DFT results

crystal & symmetry & theory & result \\
\hline
orthorhombic YAg$_{2}$Zn$_{10}$ & Fmmm & r2SCAN & Y 4d PDOS per atom integrated over occupied states 2.9; DOS-weighted average of E − E$_{F}$ over occupied Y 4d states -1.96 eV; Ag 4d PDOS per atom integrated over occupied states 9.8; DOS-weighted average of E − E$_{F}$ over occupied Ag 4d states -5.48 eV; Zn 3d PDOS per atom integrated over occupied states 10; DOS-weighted average of E − E$_{F}$ over occupied Zn 3d states -7.60 eV \\
orthorhombic Rb$_{3}$Al$_{2}$(PO$_{4}$)$_{3}$ & Cmc2$_{1}$ & r2SCAN & elastic constant C$_{11}$ 112 GPa; elastic constant C$_{12}$ 20.9 GPa; elastic constant C$_{13}$ 22.1 GPa; elastic constant C$_{22}$ 33.1 GPa; elastic constant C$_{23}$ 24.8 GPa; elastic constant C$_{33}$ 83.2 GPa \\
PaP2 & P4/nmm & r2SCAN & plasma energy 4.22 eV; √⟨v_F²⟩ 5.37 ×10⁵ m/s; ρ$_{0λ}$ product 16.0 ×10⁻¹⁶ Ω m²; smallest principal plasma frequency 1.69 eV; maximum plasma frequency 5.03 eV; ρλ along the most favorable axis 11.7 ×10⁻¹⁶ Ω m² \\
R$\bar{3}$m AgScO$_{2}$ (0001) with a P6$_{3}$/mmc BN (0001) overlayer & - & r2SCAN+rVV10 & work of separation W$_{sep}$ 0.611 J/m^2; minimum interfacial distance 2.41 Å; interface dipole barrier -0.623 eV \\